cubic TaYBa<sub>2</sub>O<sub>6</sub> / r2SCANh / formation enthalpy: -3.5 eV/atom
Sn<sub>2</sub>CdSe<sub>2</sub>Te (P3m1), under biaxial strain of +3% in the (0001) plane / r²SCAN / strain energy per atom: 11.39 meV per atom / average in-plane stress (tensile positive): 2.175 GPa
rhombohedral sodium calcium lead chloride Na2CaPbCl6 (R3) / r2SCAN+rVV10 shifted to the HSE06 gap / real part of the refractive index at 589 nm with the electric field perpendicular to c: 1.80 / refractive index n<sub>c</sub> at 589 nm: 1.79
AgScGe (P-62m), n-type conduction / r2SCAN with spin–orbit coupling (remark: The undoped crystal's own electrons and holes change the coefficient by 10 μV/K or more up to 10²¹ per cm³ at 300 K, up to 10²¹ at 600 K and up to 10²¹ at 900 K, and the second set's often at heavier doping and lower temperature too. Those values, of which some even have their sign reversed, hang on the overlap, and on giving electrons and holes the same relaxation time. r2SCAN can close a real gap. HSE06 gives these bands no gap) / Seebeck coefficient (1e+18 cm⁻³ doping, 900 K): 12 μV/K / Seebeck coefficient (1e+19 cm⁻³ doping, 900 K): 11 μV/K / Seebeck coefficient (1e+20 cm⁻³ doping, 900 K): 7 μV/K / Seebeck coefficient (1e+21 cm⁻³ doping, 900 K): -23 μV/K
SrRhZn (P4/nmm) / r²SCAN / plasma frequency: 3.94 eV / square root of the mean-square Fermi velocity: 6.13 ×10⁵ m/s / λ × ρ<sub>0</sub>: 19.9 ×10⁻¹⁶ Ω m² / smallest intraband plasma frequency: 3.18 eV / largest intraband plasma frequency: 4.27 eV / ρ<sub>0λ</sub> along the best axis: 17.0 ×10⁻¹⁶ Ω m²
Mo<sub>2</sub>InBi<sub>3</sub>O<sub>12</sub> (C2/c), substitutional N impurity at the O site, 8f (0.09, 0.48, 0.09) / DD-RSH-CAM / (3+/2+) level relative to the valence band maximum: 1.39 eV / (3+/2+) level's depth below the conduction band minimum: 3.32 eV
LiO4Cl (I-42m) / LDA / minimum optical phonon frequency ω<sub>min</sub> at the Γ point (imaginary modes negative): 162.0 cm-1 / mean electronic dielectric constant ε<sub>∞</sub>: 2.567 / mean long-wavelength refractive index: 1.602 / double refraction (n<sub>e</sub> − n<sub>o</sub>): 0.016
Zn<sub>2</sub>HgMgTeSe<sub>3</sub> (Cc) / LDA (remark: doubtful: it includes the strain energy of another functional's geometry) / E<sub>rel</sub> (reference: Cm ordering, 67% unlike pairs): -1.912 meV per atom
AlPd<sub>5</sub>Sc<sub>2</sub> (Pbam), substitutional Cd impurity at the Pd site (next to 2 Al, 7 Pd and 4 Sc), sublattice concentration 1/20 / LDA (remark: doubtful: it includes the strain energy of another functional's geometry) / ΔE<sub>sub</sub>: 1.9 eV
Co<sub>8</sub>V<sub>5</sub> (10-11) (R-3m), t<sub>film</sub> = 3.9 Å / r²SCAN (remark: doubtful) / vacuum work function: 4.4 eV
Ag2TeS3 (Cc), Ag on Te's site / r2SCAN with HSE06 band edges / (0/-) level relative to the valence band maximum: 1.13 eV / (0/-) level's depth below the conduction band minimum: 1.14 eV
MoErO<sub>4</sub>Cl (C2/m), substitutional Mg impurity at the Er site / r2SCAN with HSE06 band edges / FWHM at 300 K of the luminescence from electron capture by a centre of charge 0: 0.67 eV
monoclinic P1 Sc4 Si1 Te2 (P2/m) / r²SCAN / color coordinate L*: 68 / CIELAB a*: 4 / CIELAB b*: 1 / CIELAB chroma C*: 4
beta-CoSO<sub>4</sub> / r2SCAN+U / mean Co spin magnetic moment including the spin polarization it induces: 3 μ_B
Rh<sub>5</sub>Zr<sub>2</sub>MgB<sub>2</sub> (P4/mbm) / r²SCAN / Fermi-level DOS projected onto Zr 4d orbitals (per eV per Zr atom): 0.61 / Fermi-level DOS projected onto Rh 4d orbitals (per eV per Rh atom): 0.27 / Fermi-level DOS projected onto B 2p orbitals (per eV per B atom): 0.12
Mn<sub>2</sub>NaKCl<sub>6</sub> (C2/c) / r2SCAN+U+rVV10 / mean atomic volume: 28 A^3/atom
SnIrTiLi (F-43m) / LDA / K<sub>0</sub>: 168 GPa
NiLuO<sub>2</sub> (P2<sub>1</sub>/m), double counting: following, bands: pbesol, kelvin: 600 / PBEsol+DMFT at 600 K / fractional character of one magnetic ion type at the poorer band-gap edge from DMFT: 84 %
Zr6BCl14 (Cmce) / r²SCAN / modulus of rigidity: 16.0 GPa / Young's modulus: 39.4 GPa / Poisson's ratio σ: 0.23 / ρ<sub>calc</sub>: 3.30 g/cm3 / bulk modulus: 24.0 GPa / universal elastic anisotropy (A<sub>U</sub>): 0.69
LaRu2Sb2 (I4/mmm) / r²SCAN / Bader volume averaged over La sites: 23.0 Å^3 / Bader volume averaged over Ru sites: 20.3 Å^3 / Bader volume averaged over Sb sites: 23.3 Å^3
BiPbNa<sub>2</sub>Cl<sub>8</sub> (P2/m) / r2SCAN+rVV10 / calculated SOC-corrected band gap: 0.00 eV
CaIr2Al5 (Immm) / r²SCAN / Fermi-level DOS projected onto Ca 3d orbitals (per eV per Ca atom): 0.29 / Fermi-level DOS projected onto Ir 5d orbitals (per eV per Ir atom): 0.43 / Fermi-level DOS projected onto Al 3p orbitals (per eV per Al atom): 0.34
Re<sub>2</sub>MgBa<sub>4</sub>O<sub>12</sub> (R3m) / r²SCAN / formation enthalpy: -2.6 eV/atom
NaAgAs2O6 (C2/c) / r²SCAN / m<sub>e</sub>* (DOS): 0.45 m_e / effective density of states at the conduction band edge at 300 K: 7.6e+18 cm⁻³ / energy of the next conduction band above the lowest one: 1.59 eV / hole eff. mass: 8.8 m_e / effective hole mass for density of states calculations: 8.9 m_e / valence band effective density of states N<sub>v</sub> at 300 K: 6.7e+20 cm⁻³